Calculated properties

| Formula | Space group | Method | Result |
|---|---|---|---|
| LuAgSe2 | #19 | DFT-HSE06 | unit cell volume (Z = 4) 388.2 Å³; volume per atom 24.26 Å³ |
| LuTiO3 | #148 | DFT-r2SCAN | unit cell volume (hexagonal axes) 360.9 Å³; number of formula units Z 6 |